compound; space group; theory; remark; result
ZrNi₂BeBC; I4mm; r2SCAN; -; total magnetic moment 0.00 μB/formula unit
V₂NiPd₅; I4/mmm; r2SCAN; "doubtful; another spin order may be lower"; total spin moment per formula unit 2.67 μB
RbGdTeS; Pmmn; HSE06; -; magnetic moment 0.00 μB/formula unit
K₂OsBr₆; C2/m; r2SCAN+rVV10; -; total magnetic moment 0.00 μB/formula unit
BaMnNiF7; C2; PBE+U; another spin order may be lower; total spin moment 2.0 μB per formula unit
Ta₂Co₃NiSi₄; P4̄m2; LDA; -; total magnetic moment 0.00 μB/formula unit
Ba₂GeS₄; P2₁/m; r2SCAN; -; total spin moment 0.00 μB per formula unit
LiSrAs; P6̄2m; r2SCAN+rVV10; -; net magnetic moment 0.00 μB per formula unit
CdBeSe₂; Pna2₁; r2SCAN+rVV10; -; total spin moment 0.00 μB/formula unit
TlMn2O4; C2/c; r2SCAN+U; -; total spin moment per formula unit 0.00 μB
CoPtIn; Cmcm; r2SCAN; -; total magnetic moment per formula unit 2.20 μB
Ti4Co2Al5Ga; I4/mmm; PBEsol; -; magnetic moment 0.34 μB per formula unit
LiMgP; P4̄3m; HSEsol; -; net moment per formula unit 0.00 μB
YbNi₂H₆; C2/m; r2SCAN; the magnetic order is undecided; magnetic moment 0.00 μB/formula unit
Ag₆Al; C2/m; r2SCAN; -; total magnetization 0.00 μB per formula unit
SrFeB; P4/nmm; HSE06; other calculations of this phase find no net moment; magnetic moment 1.30 μB per formula unit
gamma-Ni₂SiO₄; -; PBEsol; other calculations of this phase find no net moment; magnetic moment 4.00 μB per formula unit
Y₃Fe₂Au; P4/mmm; r2SCAN; another spin order may be lower; magnetic moment per formula unit 3.66 μB
CaMnAgGe2; F222; PBEsol; another spin order may be lower; net magnetisation per formula unit 3.58 Bohr magnetons
Y₃Ni₂Si₂; Pbcm; r2SCAN; the magnetic order is undecided; magnetic moment per formula unit 0.68 μB
Ba₂CaWO₆; Fm3̄m; HSE06; -; total spin moment 0.00 μB per formula unit
FeRuAg₂O₈; I4̄; r2SCAN; another spin order may be lower; total spin moment per formula unit 1.78 μB
Ag₂GeTe₃; Cmc2₁; r2SCANh; -; total magnetic moment 0.00 μB/formula unit
(HBr)2(SBr2); C2; rev-vdW-DF2; -; net moment per formula unit 0.00 μB